First-principles data

Compound & Symmetry & Method & Result \\
\hline
rhombohedral potassium rubidium bismuth fluoride K$_{2}$RbBiF$_{6}$ & #146 & DFT (PBEsol) & unit cell volume (hexagonal axes, Z = 3) 624.4 Å³ \\
orthorhombic zinc monoarsenide & #61 & DFT (PBEsol) & unit cell volume (16 atoms) 304.0 Å³ \\